Simulation summary

According to r2SCAN, amorphous CaO on GaN (remark: a learned potential made the glass) has a mass density of the insulator of 2.84 g/cm³ and an optical permittivity of the dielectric of 3.27. At the r2SCAN+rVV10 with HSE06 band edges level, substitutional vanadium on the Ni site in O1-NiO₂ (P-3m1, No. 164) (at the chemical potentials of the host's decomposition phases) (remark: further charges may be stable) shows an E_form (EF at midgap) of 1.43 eV. At the r2SCAN level, CoInCr4Se8 (F-43m) (at 600 K) shows a percentage ratio of third-order to harmonic forces under classical thermal sampling of 27, a percentage share of four-phonon interactions in the scattering of heat-conducting phonons of 16 and a percent of lattice heat conduction due to interband phonon tunneling of 23. At the r2SCAN+rVV10 level, Sr₄SnSe₅ (I4, No. 79) shows a bulk modulus K of 45 GPa.